DFT results

Q: What does r²SCAN give for BaBiMgF7 (P21/c)?
A: The vibrational free energy (50 K) is 43 meV/atom, the vibrational free energy (100 K) is 40 meV/atom, the vibrational free energy (200 K) is 24 meV/atom, the vibrational free energy (298 K) is -1 meV/atom, the vibrational free energy (600 K) is -119 meV/atom and the vibrational free energy (1000 K) is -333 meV/atom.